DFT results

[r2SCAN meta-GGA] K2AcIO6 in Fm-3m: electron effective mass = 0.54 m_0